DFT results

| Formula | Symmetry | Case | Method | Remark | Result |
|---|---|---|---|---|---|
| C2/m NbSb2(001) on I4/mmm Sr3Ti2O7(001) | - | - | r2SCAN+rVV10 | - | minimum distance across the interface d_min 1.91 Å; interface dipole barrier 2.68 eV |
| Sn2As2Te5 | P-3m1 | - | r2SCAN+rVV10 | has imaginary modes; without LO-TO splitting | highest optical phonon frequency at Γ 177 1/cm |
| V4GaGeN2 | P-6m2 | - | r²SCAN | - | Ge 4s orbital occupancy per atom 1.5; normalized first moment of the occupied Ge 4s projected density of states about E_F -9.20 eV; Ge 4p orbital occupancy per atom 2.9; normalized first moment of the occupied Ge 4p projected density of states about E_F -3.94 eV; N 2p orbital occupancy per atom 4.1; normalized first moment of the occupied N 2p projected density of states about E_F -6.40 eV |
| Eu3S2F4 | I4/mmm | - | r²SCAN | - | average volume per atom 17 Å³ per atom |
| Sn3Si4Ge7 | R3m | - | GGA-PBEsol | - | bulk modulus K 65 GPa |
| AgTlCoCl4 | I-4 | spins up-up-down | r²SCAN | - | total magnetic moment per atom 0.1 μB per atom |
| Pd6Zn5 intermetallic | Immm | - | r²SCAN | - | E_f -0.5 eV per atom |
| La5Mg4Zn4 intermetallic | I4/m | - | r²SCAN | - | magnitude of C_Q(Zn) 8.85 MHz; maximum zinc nuclear quadrupole resonance (NQR) frequency 2.46 MHz |
| PrCrTeO6 | P-31c | - | r2SCAN+U | - | E_f -2.4 eV per atom |
| MgV4O10 | P-1 | - | HSE06 | - | ε_∞ 3.68; n 1.92; n_max − n_min 0.325; reflectance in the transparent region below the gap 0.099; electronic dipole polarizability 22.8 Å³ per formula unit |
| YMn2Si2C | P4/mmm | - | r²SCAN | - | minimum Mn–C interatomic distance 1.98 Å; smallest silicon–silicon separation d_min 2.33 Å; minimum Y–C interatomic distance 2.63 Å |
| cadmium mercury sulfide CdHg2S3 | Cc | selenium incorporated on the sulfur sublattice (SeS) (site 3 of 3), 1 in 18 | r²SCAN | - | calculated widest gap in the density of states around E_F 0.313 eV; calculated energy gap between occupied and unoccupied states 0.313 eV |
| Eu5Zr3S12 | P-62m | - | HSE06 | - | calculated spin-resolved band gap (one channel) 2.03 eV |
| Cs2TlBiCl6 | P21/c | - | r2SCAN+rVV10 | - | E_hull 16 meV/atom; cohesive energy 3.16 eV per atom; mass density 4.21 g/cm3; formation energy per atom including spin-orbit coupling -1.667 eV per atom |
| CrBr2F2 | Cmmm | - | r2SCAN+SOC | - | orbital moment per Cr atom (M ∥ c) 0.003 μ_B; orbital moment per Br atom (M ∥ c) 0.005 μ_B |
| AlAs1−xPx (x = 0.125)/ZnS1−xTex (x = 0.625) heterojunction (substrate: ZnSe0.9375Te0.0625(110)) | - | - | HSE06+SOC | this method failed a lab check: barrier for electrons | conduction band step from the first layer to the second layer 0.218 eV |
| Ga5AsSe4 | Immm | - | r²SCAN | - | near-Fermi-level density of states (DOS, window half-width ≈ 0.2 eV) 0.290 states/eV per atom |
| RhSbSe | P213 | iodine incorporated on the selenium sublattice (ISe) | DD-RSH-CAM | further charges may be stable | (+1/0) defect level above the top of the valence band 0.96 eV; (+1/0) defect level below the bottom of the conduction band 0.05 eV |
| yttrium aluminum nitride YAl7N8 | Cm | nitrogen interstitial (N_i) | r2SCAN with HSE06 band edges | - | (+3/+2) defect level below the bottom of the conduction band 4.48 eV; (0/-1) defect level above the top of the valence band 2.46 eV; (0/-1) defect level below the bottom of the conduction band 2.06 eV; (-1/-3) defect level above the top of the valence band 4.38 eV; (-1/-3) defect level below the bottom of the conduction band 0.15 eV |
| CuMnS4 | P21/c | - | r²SCAN | - | average volume per atom 17 Å³ per atom |
| Tl2BaSnTe4 | I-42m | - | r2SCAN+rVV10 shifted to the HSE06 gap | - | n_⊥c (λ = 589 nm) 3.56; refractive index along the c axis at 589 nm 3.94 |
| VO(SeO3)·H2O | P-1 | - | r2SCAN+U+rVV10 | - | O 2p orbital occupancy per atom 4.8; mean energy of the filled oxygen 2p states measured from the valence band edge -4.00 eV |
| C8H5BrO4 | P-1 | - | r2SCAN+rVV10 | - | E_hull 200 meV/atom; cohesive energy 5.24 eV per atom; mass density 2.14 g/cm3 |
| cesium thallium antimonide CsTlSb | P-1 | - | r2SCAN+rVV10 | - | normalized first moment of the occupied Sb 5s projected density of states about E_F -8.80 eV; Sb 5p orbital occupancy per atom 3.6; normalized first moment of the occupied Sb 5p projected density of states about E_F -2.11 eV |